Simulation summary

compound, symmetry, case, theory, remark, result
hexagonal InFeO3, -, at a pressure of 3 GPa, DFT-HSE06, not the ground state; without LO-TO splitting, maximum zone-center phonon frequency (no LO-TO splitting) 677 cm^-1
Fe2PtPdNi4, P4/mmm, -, DFT-PBEsol, -, K0 224 GPa
Hf-Ir-Ga compound HfIr2Ga, "I4/mmm, #139", -, vdW-DF-cx, -, frequency of the lowest Γ-point optical mode (negative values denote imaginary frequencies) 125.8 cm^-1
V-Cr-Ru compound V2CrRu, "Fm-3m, #225", -, DFT-r2SCAN, -, Fermi-level density of states 0.54 per eV per atom
Ba2Au4ZnGe3, P-4m2, -, DFT-r2SCAN, -, K0 73 GPa
V3Ga2N, P4132, -, DFT-r2SCAN, -, "ħω_p (intraband, unscreened) 1.30 eV; energy of the lowest plasmon mode 18.29 eV; solar absorptance of an opaque sample 43 %; T_vis of a 10 nm film 25 %; mean imaginary dielectric constant ε₂ due to interband transitions at wavelengths of 800 to 2500 nm 50"
α-lithium orthoborate, -, "Vac(Li) center, Wyckoff site 4e at 0.22, 0.02, 0.89, growth conditions giving the lowest defect formation energy", r2SCAN with HSE06 band edges, further charges may be stable, E_form (EF at midgap) -0.45 eV
sodium copper sulfide Na2Cu4S3, "C2/m, #12", "Ni(Cu) center, 4i, frac. coords. 0.47 0 0.87, growth conditions minimizing the defect's E_form", r2SCAN with HSE06 band edges, further charges may be stable, E_form (EF at midgap) 0.29 eV